K2CaC2O6 (No. 166) / PBE+D3 / unit cell volume (hexagonal axes, Z = 3) 465.5 Å³
Si5CGe4 (I-4m2) / MACE-MPA-0 (machine-learned potential) / unit cell volume (20 atoms) 382.4 Å³ / volume per atom 19.12 Å³